DFT results

| Crystal | Symmetry | System | Theory | Remark | Result |
|---|---|---|---|---|---|
| C6H7BrO3 | P212121, no. 19 | F_O, position 4a, x/a = 0.18, y/b = 0.53, z/c = 0.74 | r2SCAN+rVV10 with HSE06 band edges | Its formation energy is below zero at every Fermi level, so either the crystal takes up this defect in bulk, or a competing phase that would limit it isn't listed | ZPL (e⁻ capture at q = +1) 2.92 eV; structural relaxation energy after a defect of charge +1 captures an electron 1.15 eV; mean phonon energy of the q → q − 1 electron-capture transition with q = +1 99 meV; classical CC-diagram barrier to nonradiative electron trapping by a defect of charge +1 0.68 eV; luminescence band maximum for radiative capture of an electron by the defect with charge +1 1.77 eV; PL FWHM (300 K, electron capture, initial charge +1) 0.81 eV |
| Ba3S4I2 | C2/c | interstitial H | r2SCAN+rVV10 with HSE06 band edges | - | ZPL (e⁻ capture at q = +1) 1.91 eV; structural relaxation energy after a defect of charge +1 captures an electron 1.44 eV; mean phonon energy of the q → q − 1 electron-capture transition with q = +1 45 meV; lower-bound Huang-Rhys factor for capture of an electron by the defect with charge +1 32.0; classical CC-diagram barrier to nonradiative electron trapping by a defect of charge +1 0.04 eV |